DFT results

compound & symmetry & method & result \\
\hline
Tl₃Cd₂SbO₆ & #12 & r2SCAN meta-GGA & enthalpy of formation -1.15 eV/atom \\
ScZn2 & P-62m & r2SCAN meta-GGA & unscreened Drude plasma frequency ħω_p 3.90 eV; lowest of the three principal unscreened plasma energies 2.67 eV; lowest plasmon energy ħω_pl 13.33 eV; localized surface plasmon resonance quality factor −ε1/ε2 at 633 nm 0.12; solar absorptivity of the opaque material 41 %; T_lum (film thickness 10 nm) 23 % \\